With r2SCAN, we obtain for La2Ag5Zn5 (space group Pmmm) an average partial charge on lanthanum by Bader partitioning of 1.48 e, an average partial charge on silver by Bader partitioning of -0.53 e and an average partial charge on zinc by Bader partitioning of -0.06 e.
With r2SCAN, we obtain for Co3PtAl4 (space group P4/mmm) an Al-site Vzz of 0.08 ×10²¹ V/m², a magnitude of the Al quadrupole coupling constant of 0.276 MHz and a highest pure quadrupole resonance frequency of aluminum of 0.083 MHz.
With PBEsol, we obtain for La2SeSHF (space group P-6m2) (2/2 superlattice) an average electron effective mass of 0.40 m0.
With r2SCAN, we obtain for Mg2Zr2NiPtZn2 (space group P-4m2) an unscreened Drude ħω_p of 3.13 eV, a lowest plasmon energy of 13.49 eV, a solar absorptance of an opaque sample of 45 %, a visible light transmittance of a 10 nm film of 27 %, a width of the hyperbolic frequency range of 0.00 eV and an interband ε2 averaged over 800–2500 nm of 37.